Calculated properties

Calculations on orthorhombic Li2OHCl in Pmma with r2SCAN+rVV10 yield a unit-cell volume (10 atoms) of 111.3 Å³.
Calculations on tetragonal Rh9FeW2 in P4/mmm with r²SCAN yield a cell volume V (12 atoms) of 167.0 Å³ and a volume per atom of 13.92 Å³.